Computed values

crystal & symmetry & method & hull distance [meV atom⁻¹] & atomization energy per atom [eV/atom] & N(E$_{F}$) [per eV per atom] & unrenormalized Sommerfeld coefficient γ$_{0}$ [mJ/(mol K²)] & calculated density [g/cc] \\
\hline
rhombohedral Sc$_{4}$Co$_{2}$Rh intermetallic & R$\bar{3}$m, no. 166 & DFT-r2SCAN & 110 & 4.80 & 0.34 & 5.60 & 5.41 \\